According to PET-OMat-S (machine-learned potential), MoCoNi2Si5 (Imm2) (+1% biaxial strain in the (100) plane) has a strain energy Es of 1.801 meV per atom and a mean in-plane normal stress in the tension-positive convention of 2.174 GPa.

At the DFT (r2SCAN) level, Nb₂Au (P4/nmm, tetragonal) shows an average net Bader charge per Nb atom of 0.41 e and an average net Bader charge per Au atom of -0.83 e.

According to DFT (r2SCAN), CaPd₂Au₄ (I4/mmm, tetragonal) has a lattice parameter a of 6.933 angstrom, a c-axis lattice parameter of 5.396 angstrom, a density of 13.33 g/cc, an average nearest-neighbour interatomic distance of 2.781 angstrom and an average distance from Pd to its 10 nearest neighbors of 2.811 angstrom.

At the hybrid DFT (HSE06) level, Na3AgH4 (Pmn21) shows a calculated electronic band gap of 3.5 eV.

At the DFT (r2SCAN) level, SrLaGa₃ (Cmcm, orthorhombic) shows a shortest Ga–Ga bond length of 2.48 angstrom, a minimum strontium–gallium bond distance d_min of 3.29 angstrom and a minimum lanthanum–gallium bond distance d_min of 3.35 angstrom.

According to DFT (r2SCAN), Ba₃Sr₂Au₃ (Cm, monoclinic) has a Ba 5p orbital occupancy per atom of 6.0, a centre of gravity of the occupied Ba 5p states with respect to the Fermi energy of -14.56 eV, an Au 5d orbital occupancy per atom of 9.9 and a centre of gravity of the occupied Au 5d states with respect to the Fermi energy of -4.85 eV.

At the DFT (r2SCAN) level, Ni2B (P-1) shows an unscreened free-electron (Drude) plasma energy of 4.52 eV, a smallest principal value of unscreened ħω_p of 3.61 eV, a lowest bulk plasmon energy of 21.60 eV, a plasmonic figure of merit −ε′/ε″ at 633 nm of 0.13, a percentage of solar radiation absorbed by an opaque slab of 41 % and a light transmittance τv of a 10 nm layer of 27 %.

When ZnAl2Se4 (defect chalcopyrite, I-4) is measured, the bulk modulus is 43.7 GPa (second-order Birch-Murnaghan fit, high-pressure X-ray diffraction). At the DFT (r2SCAN) level, spinel ZnAl₂Se₄ shows a bulk modulus of 75.8 GPa.

According to r²SCAN+rVV10, CsRb₂H₃ (P3̄m1, trigonal) has a cesium electric field gradient (Vzz) of -5.38 ×10²¹ V/m², a quadrupole asymmetry parameter for cesium of 0.00, a modulus of the cesium nuclear quadrupole coupling e²Qq/h of 0.446 MHz, a highest pure quadrupole resonance frequency of cesium of 0.096 MHz, a rubidium electric field gradient (Vzz) of 1.02 ×10²¹ V/m² and a quadrupole asymmetry parameter for rubidium of 0.00.

At the r²SCAN+rVV10 level, RbAgBaBr₄ (P2₁/m, monoclinic) shows an E_above_hull of 47 meV per atom, a cohesive energy Ec of 3.48 eV per atom and a density of 4.51 g/cc.

At the DFT (r2SCAN) level, Sc₄AuAsSe₂ (P2/m, monoclinic) shows a N(EF) including spin-orbit coupling of 0.56 per eV per atom.

According to DFT (r2SCAN), CuSc₃O₆ (Ibca, orthorhombic) has a density of 4.23 g/cc, a ΔE vs. competing phases of 72 meV per atom and a cohesive energy Ec of 6.28 eV per atom.

According to r²SCAN and r²SCAN+rVV10, Ag2In2TeSe3 (C2) has a static dielectric constant ε0 of 12.

At the DFT (r2SCAN) level, Ti₄Nb₄Ir (I4/mmm, tetragonal) shows a plasma frequency of 3.77 eV, an rms band velocity at the Fermi level of 2.60 ×10⁵ m/s, a figure of merit ρ0λ of 9.76 ×10⁻¹⁶ Ω m², a plasma frequency along the direction where it is lowest of 2.88 eV, an ωp,max of 5.09 eV and a resistivity scaling figure of merit ρλ for the best axis of 5.54 ×10⁻¹⁶ Ω m².

At the rVV10 level, VPt₂Se₄Te₂ (C2/m, monoclinic) shows a formation energy per atom of -0.3 eV per atom.

According to DFT (r2SCAN), Be₂SeS (I4̄2d, tetragonal) has a powder SHG coefficient of 2.55 pm/V, a max. d_SHG (all polarizations parallel) of 3.49 pm/V and a Miller δ of 0.032 pm/V.